MgCd$_{3}$GeS$_{6}$ (space group Cc, no. 9) by DFT-HSE06 => unit cell volume 1032 Å³, number of formula units Z 4